PET-OMat-S (machine-learned potential) gives Zr2CSi [Pmn2_1] (remark: doubtful: it relaxed to a cell whose proportions differ from the given one's by over 8%) a unit cell volume (8 atoms) of 133.8 Å³ and a volume per atom of 16.73 Å³.
r²SCAN gives SiGe [Fmmm] a unit cell volume of 361.0 Å³ and a number of atoms in the cell of 16.
HSE06 gives CaLaCoCu [C2] a unit cell volume of 183.1 Å³ and a number of formula units Z of 2.
PBE gives CdZnSeTe [R3m] a unit cell volume (hexagonal axes, 12 atoms) of 355.6 Å³ and a volume per atom of 29.63 Å³.
PET-OMat-S (machine-learned potential) gives MgZnGe2As4 [Pc] a unit cell volume of 393.7 Å³ and a number of formula units Z of 2.
HSE06+D3 predicts that C12H4N2S2 [P-1] has a unit cell volume of 514.4 Å³, a number of formula units Z of 2 and a volume per atom of 12.86 Å³.
SevenNet-l3i5 (machine-learned potential) predicts that Cs2HgPBr6 [P4/mmm] has a unit cell volume of 345.5 Å³ and a number of formula units Z of 1.
PBEsol predicts that VMoSi [Pnma] has a unit cell volume of 167.7 Å³ and a number of formula units Z of 4.
r²SCAN+rVV10 gives TbThPbBi [F-43m] a unit cell volume of 470.9 Å³ and a number of atoms in the cell of 16.
MACE-MPA-0 (machine-learned potential) predicts that Mn2N [P63/mmc] has a unit cell volume (6 atoms) of 55.64 Å³ and a volume per atom of 9.273 Å³.
PET-OMAD-S (machine-learned potential) gives K2Te [Fm-3m] a unit cell volume (12 atoms) of 530.0 Å³.
HSE06 gives Zr3Ir2NiZnAl2 [Amm2] a unit cell volume (Z = 2) of 299.7 Å³.
r²SCAN gives Ba4Zn2Ga3 [C2/m] a unit cell volume of 563.9 Å³ and a number of formula units Z of 2.
r²SCAN+U gives Al2MoF9 [P-3m1] a unit cell volume of 160.6 Å³ and a number of atoms in the cell of 12.
HSE06 gives ZrTi2Pd3Zn6 [Imm2] a unit cell volume (24 atoms) of 364.9 Å³ and a volume per atom of 15.21 Å³.
MACE-MPA-0 (machine-learned potential) gives Cu2CoI4 [I-42m] a unit cell volume (Z = 2) of 444.5 Å³.
r²SCAN+U predicts that TlMnP3O9 [Pnma] has a unit cell volume of 852.9 Å³ and a number of atoms in the cell of 56.
r²SCAN gives ZrTiCu2 [P4/mmm] a unit cell volume of 63.24 Å³ and a number of formula units Z of 1.
PET-OMat-S (machine-learned potential) gives LaCuNCl [R3m] a unit cell volume (hexagonal axes) of 280.0 Å³, a number of atoms in the cell of 12 and a volume per atom of 23.33 Å³.
r²SCAN predicts that ZrTaSi [P4/nmm] has a unit cell volume (Z = 2) of 108.9 Å³ and a volume per atom of 18.15 Å³.
PBEsol gives Rb2Sn2O5 [P4/mmm] a unit cell volume of 145.7 Å³, a number of atoms in the cell of 9 and a volume per atom of 16.19 Å³.
PBEsol predicts that Li2PbGeSe2S2 [Fmm2] has a unit cell volume of 689.6 Å³ and a number of atoms in the cell of 32.
r²SCAN+D3(BJ)-ATM predicts that Hg4Se3Te [Amm2] has a unit cell volume of 489.7 Å³ and a number of formula units Z of 2.
PBEsol gives Tm3PbB [Pm-3m] a unit cell volume (5 atoms) of 121.0 Å³.
SevenNet-l3i5 (machine-learned potential) predicts that BaAg2IrF8 [P2/m] has a unit cell volume (12 atoms) of 202.2 Å³.
r²SCAN gives BaAu5In2 [Pnma] a unit cell volume (32 atoms) of 733.4 Å³.
PBEsol gives Ga3PAsSb [P3m1] a unit cell volume of 142.1 Å³, a number of formula units Z of 1 and a volume per atom of 23.68 Å³.
PBE+D3(BJ) gives Mo3NbS4Se4 [P3m1] a unit cell volume (Z = 1) of 224.8 Å³.
r²SCAN predicts that BiSc2O2 [I4/mmm] has a unit cell volume (10 atoms) of 171.2 Å³ and a volume per atom of 17.12 Å³.
r²SCAN gives Hg6S5Se [C2/m] a unit cell volume of 515.4 Å³ and a number of atoms in the cell of 24.
r²SCAN+rVV10 predicts that VRuCoSi3 [Pmm2] has a unit cell volume of 83.41 Å³, a number of formula units Z of 1 and a volume per atom of 13.90 Å³.
PET-MAD-S 1.6 (machine-learned potential) predicts that Mg2Y4GeSb3 [Amm2] has a unit cell volume of 519.8 Å³, a number of formula units Z of 2 and a volume per atom of 25.99 Å³.